First-principles data

Formula  Space group  Method  Remark  Total magnetic moment [μB/formula unit]
EuB2  #139  HSE12s  not the ground state  6.97
Ag2CdTiS4  #31  r2SCAN+rVV10  -  0.00
BiAsS3  #4  r2SCAN+rVV10  -  0.00
Mn2NiSn  #123  HSE  another spin order may be lower  9.52
NaMnO2  #13  HLE17  -  0.00
AlO(NO3)  #29  r2SCAN+rVV10  -  0.00
HfWOs  P4mm  r²SCAN  -  0.00
double perovskite Ba2FeMoO6  Fm-3m  SCAN  -  4.0
YScC  R3m  r²SCAN  -  0.22
Co6NiSn2Si2  #156  r²SCAN  another spin order may be lower  6.19
NdS2  P21/c  r2SCAN+rVV10  4f moments left out  0.00
rorisite (CaClF)  P4/nmm  r²SCAN  -  0.00
PdTi7Si16O48  P2  r2SCANh  -  0.00
TlNi2Se2  #139  r2SCAN+rVV10  -  0.00
KNa2As  #225  HSE  -  0.00
FeNi2C  #9  GGA-PBEsol  another spin order may be lower  2.24